With GGA-PBEsol, we obtain for Hg2MgSTe2 [Cm] a K0 of 44 GPa.